Crystal  Symmetry  Case  Functional  Result
TiCo  Pm-3m, #221  -2.4% uniaxial strain along [111]  PET-OMat-S (machine-learned potential)  cell volume per atom 13.1 Å3/atom
BaYCuFeO5  P4mm  -  PBEsol+U  elastic stiffness C11 266 GPa; elastic stiffness C12 159 GPa; elastic stiffness C13 69.7 GPa; elastic stiffness C33 133 GPa; elastic stiffness C44 49.8 GPa; elastic stiffness C66 120 GPa